Calculations on HfSiO4 [I41/amd] (+2% biaxial strain in the (001) plane) with DSH yield a calculated lowest direct band-gap energy E_dir of 8.853 eV.
Calculations on Ca2PdCuP2 [P-6m2] with r²SCAN yield a B_0 of 84 GPa.
Calculations on Tl2SnF6 [P-3m1] with r²SCAN yield a single-crystal elastic constant C11 of 51.3 GPa, a single-crystal elastic constant C12 of 29.9 GPa, a single-crystal elastic constant C13 of 23.6 GPa, a single-crystal elastic constant C33 of 43.5 GPa, a single-crystal elastic constant C44 of 12.9 GPa and a single-crystal elastic constant C14 of -2.2 GPa.
With rev-vdW-DF2, we obtain for 3R-InSe (under 3 GPa) a minimum optical phonon frequency ω_min at the Γ point (imaginary modes negative) of 40.01 1/cm.